DFT results

formula & space group & method & remark & net spin moment [Bohr magnetons per atom] \\
\hline
Ge2V3O8 & #64 & HSE06 & - & 0.00 \\
MnFe8Pt2Pd & Amm2 & r²SCAN+rVV10 & not the ground state & 2.41 \\